compound, space group, case, functional, Seebeck coefficient at 600 K (doping 1e+18 per cm³) [μV/K], Seebeck coefficient at 600 K (doping 1e+19 per cm³) [μV/K], Seebeck coefficient at 600 K (doping 1e+20 per cm³) [μV/K], Seebeck coefficient at 600 K (doping 1e+21 per cm³) [μV/K]
La₂GeMoO₈, I4̄, free holes, HSE06 + spin-orbit coupling, 832, 634, 435, 237